First-principles data

## β-BiAsO4
r2SCAN+rVV10 results
unit cell volume: 300.7 Å³
number of formula units Z: 4

## Pd2Yb in Fd-3m
PET-OMat-S (machine-learned potential) results
conventional cell volume (24 atoms): 445.0 Å³
volume per atom: 18.54 Å³

## bulk Janus 3R-MoSSe
PET-OMAD-S+D3(BJ) (machine-learned potential) results
conventional cell volume (hexagonal axes): 156.0 Å³
number of atoms in the cell: 9

## Zn2MgSe3 in Cc
r2SCAN results
unit cell volume: 573.4 Å³
number of atoms in the cell: 24
volume per atom: 23.89 Å³

## MnIrSn in F-43m
SCAN results
volume of the unit cell (Z = 4): 226.9 Å³

## Rb2Sb3Te6 in C2/m
r2SCAN+rVV10 results
unit cell volume: 846.3 Å³
number of formula units Z: 2
volume per atom: 38.47 Å³

## AgHTe in P21/m
optB88-vdW results
volume of the conventional unit cell: 126.8 Å³
number of atoms in the cell: 6

## AlZnZr2 in P4/mmm
PBEsol results
unit cell volume (4 atoms): 72.95 Å³

## Zr2SnPbO6 in P4/mmm
PBEsol results
unit cell volume (Z = 1): 141.6 Å³

## ZrHfSi2 in Pmn21
PET-OMAD-S (machine-learned potential) results
cell volume: 136.0 Å³
number of atoms in the cell: 8

## Ni3MgSi2 in C2/m
r2SCAN results
unit cell volume: 463.0 Å³
number of atoms in the cell: 36

## Bi4MnZrCa2 in P-4m2
PBEsol results
conventional cell volume: 217.2 Å³
number of atoms in the cell: 8

## IrMoTiO9 in P4mm
SevenNet-l3i5 (machine-learned potential) results
volume of the unit cell: 170.5 Å³
number of atoms in the cell: 12

## K4I3Cl in Pm-3m
PBEsol results
unit cell volume: 324.7 Å³
number of formula units Z: 1

## Sb in I41/amd
PBEsol+D3(BJ) results
unit-cell volume: 107.2 Å³
number of atoms in the cell: 4

## alpha-quartz SiO2
PBEsol results
conventional cell volume (9 atoms): 108.8 Å³